Mn2AuGe2 (Pmma) was studied in r2SCAN meta-GGA, where its total spin magnetic moment with spin-orbit coupling equals 3.20 μB per formula unit.